Task: estimate the DFT (r2SCAN) result for ZnBe₄Pt₅ (space group P4/mmm).
Answer: plasma frequency 6.68 eV, rms Fermi velocity 11.6 ×10⁵ m/s, resistivity times mean free path 13.9 ×10⁻¹⁶ Ω m², lowest plasma frequency 6.34 eV, highest plasma frequency 7.31 eV and resistivity times mean free path along best axis 10.9 ×10⁻¹⁶ Ω m²

Task: estimate the PET-OMAD-S (machine-learned potential) result for Ga₂Al₆P₆BiSb (space group Cm) (at 1 GPa).
Answer: volume 22.2 Å³ per atom

Task: estimate the r²SCAN with independent particles and G0W0's gap, at long wavelengths result for zinc-blende BSb.
Answer: long-wave birefringence by independent particles 0.000 and long-wave refractive index by independent particles 3.14

Q: What does DFT (r2SCAN) give for AlLa₃O₆ (space group Cmc2₁)?
A: The highest polar longitudinal frequency is 758 cm-1.